Computed values

Formula  Space group  Theory  Cell volume V (6 atoms) [Å³]
tetragonal Be$_{2}$Ru  P4/nmm  r²SCAN  57.72